DFT results

intermetallic Sc$_2$Rh$_2$GaAl$_3$ (space group Cm) by DFT-r2SCAN -> cell volume (16 atoms) 269.9 Å³
Li$_4$MnSi$_2$O$_7$ (space group Cc) by DFT-HSE06 -> cell volume V 576.8 Å³, number of atoms in the cell 56
intermetallic SrCaCo$_4$Ga$_4$ (space group F222) by DFT-PBEsol -> unit-cell volume (40 atoms) 687.0 Å³
iron tungsten oxide Fe$_2$W$_2$O$_9$ (space group Cmc2$_1$) by r2SCAN+U -> volume of the conventional unit cell (Z = 4) 745.2 Å³